According to GGA-PBEsol, As1 F5 Mg1 in Immm has a unit-cell volume (14 atoms) of 190.2 Å³ and a volume per atom of 13.58 Å³.
According to GGA-PBEsol, As2 Br3 Ca6 Cl3 in P4mm has a cell volume V of 386.0 Å³ and a number of formula units Z of 1.
At the PBE+D3(BJ) level, TiSnS4 in P-3m1 shows a unit cell volume (6 atoms) of 122.5 Å³.
According to r²SCAN, Br6 Cs2 Th1 in Fm-3m has a unit cell volume of 1449 Å³ and a number of formula units Z of 4.
At the GGA-PBE level, Ag1 Ta3 W4 in Pm shows a unit-cell volume of 136.1 Å³ and a number of atoms in the cell of 8.
According to vdW-DF2, YScPd2 in Immm has a unit-cell volume (8 atoms) of 170.2 Å³.
According to r2SCAN+rVV10, Pb1 S1 in I4/mmm has a cell volume V of 105.0 Å³ and a number of formula units Z of 2.
At the r²SCAN level, Ir8 Mn1 in I4/mmm shows a unit cell volume (Z = 2) of 253.4 Å³.
At the GGA-PBEsol level, SOD-MgO shows a volume of the unit cell (12 atoms) of 175.5 Å³.
According to GGA-PBE, As4 Ga1 In4 P1 in I-4m2 has a volume of the conventional unit cell of 561.0 Å³ and a number of formula units Z of 2.
According to GGA-PBEsol, Bi2 Co3 In2 Pd3 in Pmm2 has a cell volume of 176.9 Å³ and a number of formula units Z of 1.
According to TM, Al1 Mg2 in P6₃/mmc has a volume of the conventional unit cell (Z = 2) of 118.1 Å³.